Simulation summary

## YRbO<sub>2</sub> [R-3m], Cr on the Y site
r2SCAN with HSE06 band edges results
trap level E<sub>t</sub> − E<sub>v</sub> (3+/2+): 0.92 eV
trap depth E<sub>c</sub> − E<sub>t</sub> (3+/2+): 4.24 eV
trap level E<sub>t</sub> − E<sub>v</sub> (2+/1+): 1.39 eV
trap depth E<sub>c</sub> − E<sub>t</sub> (2+/1+): 3.77 eV
trap level E<sub>t</sub> − E<sub>v</sub> (1+/0): 1.90 eV
trap depth E<sub>c</sub> − E<sub>t</sub> (1+/0): 3.26 eV

## ordered Mg<sub>0.25</sub>Hg<sub>0.75</sub>Se<sub>0.25</sub>Te<sub>0.5</sub>S<sub>0.25</sub> [Pm], at the lattice parameters of MgCd<sub>3</sub>SeTe<sub>2</sub>S
DFT-PBEsol results
lowest optical-branch frequency at the BZ center (negative for an imaginary mode): 14.49 cm-1

## antiperovskite CuCo<sub>3</sub>N
DFT-r2SCAN results
scattering efficiency of the most intense Raman band: 0 ×10⁻⁹ per cm per sr
total Raman scattering efficiency S: 0 ×10⁻⁹ per cm per sr

## TaSb<sub>2</sub>(10-1) on a ZnV<sub>2</sub>O<sub>6</sub>(10-1) substrate
r2SCAN+rVV10 with HSE06 band edges results
remark: this method failed a lab check: a barrier's change between two metals on one substrate
Φ<sub>Bn</sub>: 0.94 eV
Φ<sub>Bp</sub>: 2.64 eV

## ScMgInSn [Pmmm]
DFT-r2SCAN results
Sn 5s orbital occupancy per atom: 1.5
occupied Sn 5s band centre relative to E<sub>F</sub>: -7.79 eV
Sn 5p orbital occupancy per atom: 3.2
occupied Sn 5p band centre relative to E<sub>F</sub>: -3.19 eV

## AuAgBa<sub>2</sub>Sb<sub>2</sub> [P-6m2]
r2SCAN+rVV10 results
real part ε<sub>1</sub> of the complex permittivity for 633 nm light: 18
imaginary relative permittivity (2nk) at 633 nm: 21

## In<sub>6</sub>ZnSr [P4/mmm]
DFT-r2SCAN results
ρ × λ (worst axis): 36.4 ×10⁻¹⁶ Ω m²

## Cu<sub>3</sub>Ni<sub>9</sub>Ta<sub>4</sub> [Pmm2], (011) surface, treated as non-magnetic
DFT-r2SCAN results
surface energy σ: 2.66 J/m2

## PdY<sub>8</sub>Ge<sub>3</sub>Te<sub>4</sub> [R-3m]
r2SCAN+rVV10 results
free-carrier plasma frequency: 1.75 eV
Fermi-surface rms average of v<sub>F</sub>: 2.85 ×10⁵ m/s
figure of merit ρ<sub>0λ</sub>: 49.5 ×10⁻¹⁶ Ω m²
ħω_p,min: 1.72 eV
maximum plasma energy ħω_p: 1.80 eV
ρ × λ (best axis): 46.1 ×10⁻¹⁶ Ω m²

## Tc<sub>3</sub>Zr on a-ZrO<sub>2</sub>
DFT-r2SCAN results
remark: a learned potential made the glass
work function of the separated electrode: 3.89 eV
work of separation with slabs frozen at the interface geometry: 3.03 J/m2

## GaNi<sub>15</sub>Ge<sub>4</sub> [P4/mmm]
DFT-r2SCAN results
Ni 3d partial density of states at the Fermi level per eV per Ni atom: 0.67
Ga 4s partial density of states at the Fermi level per eV per Ga atom: 0.009
Ga 4p partial density of states at the Fermi level per eV per Ga atom: 0.047
Ge 4s partial density of states at the Fermi level per eV per Ge atom: 0.002
Ge 4p partial density of states at the Fermi level per eV per Ge atom: 0.063

## CaZrO3 [I4/mcm]
DFT-r2SCAN results
main component V<sub>zz</sub> of the EFG tensor at Ca: -4.67 ×10²¹ V/m²
asymmetry parameter of the electric field gradient at Ca: 0.00
magnitude of e²qQ/h at the Ca site: 4.61 MHz
highest nuclear quadrupole resonance frequency of calcium: 0.988 MHz
main component V<sub>zz</sub> of the EFG tensor at Zr: -2.30 ×10²¹ V/m²
asymmetry parameter of the electric field gradient at Zr: 0.00

## Hg<sub>2</sub>Cu<sub>2</sub>SF<sub>6</sub> [Fd-3m]
DFT-HSE06 results
computed direct band gap: 2.72 eV

## wolframite NbInO<sub>4</sub>, temperature: 300 K
DFT-r2SCAN results
lattice thermal conductivity (k<sub>L</sub>): 9.8 W m⁻¹ K⁻¹
isotopically pure κ<sub>ph</sub>: 9.8 W m⁻¹ K⁻¹
polycrystalline lattice thermal conductivity (100 nm grain size): 6.3 W m⁻¹ K⁻¹
thermal diffusivity of the lattice: 3.7 mm²/s
constant-volume heat capacity: 2.61 MJ/(m³ K)
heat-capacity-weighted anharmonic phonon linewidth as a percentage of frequency: 1.7

## Y4COS2 [P2/m]
DFT-r2SCAN results
unscreened Drude ħω_p: 3.95 eV
unscreened plasma energy (minimum over polarisation directions): 3.73 eV
lowest-energy plasmon: 2.00 eV
width of the transparent region above the plasmon frequency: 0.00 eV
−Re(ε)/Im(ε) at a wavelength of 633 nm: 0.07
solar absorptance α<sub>s</sub> (opaque): 54 %

## NaRbGeF<sub>6</sub> [P312]
DFT-r2SCAN results
volume per atom: 17.3 A^3/atom

## MoSi2O6 [C2/c]
r2SCAN+U results
remark: has imaginary modes; without LO-TO splitting
highest Γ-point phonon frequency: 1125 cm-1

## TaLaBa<sub>2</sub>O<sub>6</sub> [C2/m], K on the Ba site
r2SCAN with HSE06 band edges results
zero-phonon line for electron capture in charge state 0: 4.19 eV
reorganization energy for electron capture by the q = 0 defect: 1.40 eV
average phonon energy for electron capture in charge state 0: 52 meV
lower-bound estimate of the Huang–Rhys parameter S for electron trapping in charge state 0: 26.9
classical electron capture barrier ΔE<sub>b</sub> (initial charge 0): 1.39 eV
PL band maximum ħω_max for radiative capture of a CBM electron in charge state 0: 2.79 eV

## Be<sub>2</sub>MgS<sub>3</sub> [Cc]
optB86b-vdW results
threshold energy for strong absorption (10 per micrometer): 4.787 eV
R(589 nm): 16.98 %
RI at 589 nm: 2.402
extinction coefficient κ (λ = 589 nm): 0.000
RI at 193 nm: 3.496
extinction coefficient κ (λ = 193 nm): 2.091

## GaScCa<sub>2</sub>S<sub>5</sub> [Cmc2<sub>1</sub>], valence-band holes
HSE06+SOC results
Seebeck coefficient S at T = 600 K and doping concentration 1e+18 cm⁻³: 646 μV K⁻¹
Seebeck coefficient S at T = 600 K and doping concentration 1e+19 cm⁻³: 450 μV K⁻¹
Seebeck coefficient S at T = 600 K and doping concentration 1e+20 cm⁻³: 263 μV K⁻¹
Seebeck coefficient S at T = 600 K and doping concentration 1e+21 cm⁻³: 113 μV K⁻¹

## NdBaNaGe<sub>3</sub>O<sub>9</sub> [P2<sub>1</sub>2<sub>1</sub>2<sub>1</sub>]
DFT-r2SCAN results
shortest Ge–O distance: 1.71 Å
shortest Na–O distance: 2.33 Å
shortest Nd–O distance: 2.35 Å
shortest Ba–O distance: 2.70 Å

## Cs<sub>2</sub>P<sub>2</sub>S<sub>6</sub> [Immm]
r2SCAN+rVV10 results
root-mean-square displacement of Cs along one axis at 298 K: 0.165 Å
root-mean-square displacement of P along one axis at 298 K: 0.148 Å
root-mean-square displacement of S along one axis at 298 K: 0.166 Å

## Mn3Pt [P-4m2]
DFT-r2SCAN results
interband contribution to ε<sub>2</sub> at 0.5 eV: 28
interband contribution to ε<sub>2</sub> at 0.75 eV: 26
interband contribution to ε<sub>2</sub> at 1 eV: 24
interband contribution to ε<sub>2</sub> at 1.25 eV: 22
interband contribution to ε<sub>2</sub> at 1.5 eV: 26
interband contribution to ε<sub>2</sub> at 2 eV: 17

## CaNa<sub>2</sub>Si<sub>3</sub>B<sub>3</sub> [P6<sub>3</sub>/mcm]
DFT-r2SCAN results
heat of formation: -0.18 eV per atom

## Ti<sub>2</sub>CsCl<sub>7</sub> [P2<sub>1</sub>/m]
r2SCAN+U+rVV10 results
main component V<sub>zz</sub> of the EFG tensor at Cs: -1.19 ×10²¹ V/m²
asymmetry parameter of the electric field gradient at Cs: 0.70
magnitude of e²qQ/h at the Cs site: 0.099 MHz
highest nuclear quadrupole resonance frequency of cesium: 0.020 MHz
main component V<sub>zz</sub> of the EFG tensor at Ti: 6.07 ×10²¹ V/m²
asymmetry parameter of the electric field gradient at Ti: 0.05

## orthorhombic C3H3AgN2 [Pbca]
r2SCAN+rVV10 results
shortest C–H distance: 1.08 Å
shortest C–N distance: 1.34 Å
shortest Ag–N distance: 2.07 Å

## Rb2Li14Pd3O14 [Immm]
DFT-HSE06 results
computed direct band gap: 2.95 eV
computed energy gap including spin-orbit interaction: 2.84 eV

## RuInZn<sub>2</sub>O<sub>6</sub> [C2/c]
DFT-r2SCAN results
rate of change of the band gap with pressure: -4.1 meV/GPa
computed band-gap deformation potential dE_g/d ln V: 0.64 eV
computed volume deformation potential of the minimum direct band gap: 0.87 eV
logarithmic derivative of the magnetic moment with respect to volume: 0.19
bulk modulus: 154 GPa

## FeCuCl<sub>5</sub> [P-1]
r2SCAN+U+rVV10 results
computed bandgap energy: 0.84 eV

## IrRh<sub>2</sub>Mn [P4/mmm]
DFT-r2SCAN results
Mn 3d partial density of states at the Fermi level per eV per Mn atom: 0.50
Rh 4d partial density of states at the Fermi level per eV per Rh atom: 0.98
Ir 5d partial density of states at the Fermi level per eV per Ir atom: 1.01

## PtSn<sub>2</sub>Se<sub>6</sub> [P-31m], under biaxial strain of +1.5% in the (0001) plane, other dimensions fixed
r2SCAN+rVV10 results
lowest optical-branch frequency at the BZ center (negative for an imaginary mode): 57.71 cm-1

## orthorhombic Cu<sub>2</sub>GeSe<sub>3</sub>, biaxially strained by -1% in the (001) plane
r2SCAN+D3(BJ) results
computed bandgap energy: 0.00 eV
observed: unstrained Cu2GeSe3 (Imm2): band gap 0.78 eV (direct)